CrNaSSe (space group No. 160); HSE06 hybrid DFT; theoretical minimum direct band gap 2.39 eV